lanthanum gold oxide LaAuO3 (Pbcm), valence-band holes by HSE06 with spin–orbit coupling => highest power factor over relaxation time (300 K) 18 ×10¹⁰ W/(m K² s), highest power factor over relaxation time (600 K) 26 ×10¹⁰ W/(m K² s), highest power factor over relaxation time (900 K) 27 ×10¹⁰ W/(m K² s)